First-principles data

compound & symmetry & theory & result \\
\hline
BaSrAu$_4$ & C2/m & HSE06 & unit cell volume (12 atoms) 328.7 Å³ \\
Na$_5$NpO$_6$ & C2/m & r2SCAN & volume of the unit cell (Z = 2) 307.9 Å³ \\
SrFe2PAs & I4mm & HSE06 & unit cell volume (10 atoms) 166.8 Å³; volume per atom 16.68 Å³ \\
Ac$_2$TiO$_2$N$_2$ & I4/mmm & r²SCANh & volume of the unit cell 210.0 Å³; number of atoms in the cell 14; volume per atom 15.00 Å³ \\
V$_2$Mn$_3$CoSn$_2$ & R3m & HSE06 & cell volume (hexagonal axes) 310.8 Å³; number of atoms in the cell 24 \\
Sr2AgMg & P21/m & r²SCAN+D3(BJ) & unit cell volume (Z = 2) 277.3 Å³; volume per atom 34.66 Å³ \\
Ca(H$_2$SO$_4$)$_2$(HSO$_4$)$_2$ & P-1 & r²SCAN+rVV10 & cell volume (Z = 1) 315.6 Å³ \\
Ni$_5$Ga$_6$ & Immm & SevenNet-0 (machine-learned potential) & conventional cell volume 286.8 Å³; number of formula units Z 2 \\
orthorhombic BaH$_2$ & - & vdW-DF2 & unit cell volume (12 atoms) 234.2 Å³ \\
Ca(OH)$_2$·3H$_2$O & P1 & r²SCAN+D3 & conventional cell volume (Z = 1) 106.4 Å³; volume per atom 7.600 Å³ \\
La$_2$CuZnO$_6$ & R-3 & r2SCAN & conventional cell volume (hexagonal axes, Z = 3) 351.6 Å³ \\
Ru$_3$(CO)$_6$Cl$_6$·8H$_2$O & P-1 & r²SCAN+rVV10 & volume of the unit cell (Z = 1) 555.3 Å³ \\
Mn3CoNi12 & P4/mmm & SevenNet-0 (machine-learned potential) & cell volume V 178.6 Å³; number of formula units Z 1 \\
Co6NiTa2V2 & P3m1 & MACE-MPA-0 (machine-learned potential) & cell volume V 139.2 Å³; number of formula units Z 1; volume per atom 12.66 Å³ \\
Mn6ZnGaN2 & Fm-3m & MACE-MPA-0 (machine-learned potential) & cell volume 443.2 Å³; number of formula units Z 4 \\
Y$_2$In$_3$AlN$_6$ & Cm & PBEsol & volume of the conventional unit cell 302.1 Å³; number of atoms in the cell 24; volume per atom 12.59 Å³ \\